DFT results

According to SevenNet-l3i5+D3(BJ) (machine-learned potential), calcium scandium oxide (CaSc2O4) [No. 227] has a unit cell volume (Z = 8) of 745.4 Å³.